r2SCAN meta-GGA run on GaNbLa (space group P4/nmm, tetragonal) (remark: metallic, and in good metals electrons carry most of the heat) finished: Pugh's ductility index (B/G) = 2.33, speed of sound (longitudinal) = 3.35 km s⁻¹, S-wave velocity VS = 1.75 km s⁻¹, Debye sound velocity vD = 1.96 km s⁻¹, Debye temperature (ΘD) = 200 K, minimum lattice thermal conductivity = 0.45 W/(m·K)
r2SCAN meta-GGA run on LiPr2IrO6 (space group P21/c) finished: Pugh's ductility index (B/G) = 2.16, speed of sound (longitudinal) = 4.90 km s⁻¹, S-wave velocity VS = 2.62 km s⁻¹, Debye sound velocity vD = 2.93 km s⁻¹, Debye temperature (ΘD) = 378 K, minimum lattice thermal conductivity = 1.1 W/(m·K)